Simulation summary

At the r²SCAN level, rhombohedral CaIr6Al12 (No. 166) shows a cell volume V (hexagonal axes, 57 atoms) of 959.3 Å³ and a volume per atom of 16.83 Å³. According to LDA, cubic GeTe (No. 225) has a volume of the conventional unit cell of 204.1 Å³ and a number of formula units Z of 4. According to LDA, quaternary Heusler MnCoNiSn (No. 216) has a cell volume V (Z = 4) of 202.0 Å³ and a volume per atom of 12.62 Å³. According to GGA-PBE, rhombohedral MgTi2VO6 (No. 146) has a unit cell volume (hexagonal axes) of 312.3 Å³ and a number of atoms in the cell of 30. At the GGA-PBEsol level, rhombohedral La2ZnNiO6 (No. 148) shows a unit cell volume (hexagonal axes) of 339.8 Å³ and a number of atoms in the cell of 30. At the PET-OMat (a learned potential that was trained on PBE), at its own relaxed structure and not DFT's level, GaP shows a unit-cell volume of 167.0 Å³, a number of formula units Z of 4 and a volume per atom of 20.87 Å³. According to r²SCAN, triclinic K2AgPbF8 (No. 2) has a volume of the conventional unit cell of 212.0 Å³ and a number of atoms in the cell of 12. At the r²SCAN level, monoclinic Ag2FeGeSe4 (No. 7) shows a unit cell volume (16 atoms) of 397.6 Å³ and a volume per atom of 24.85 Å³.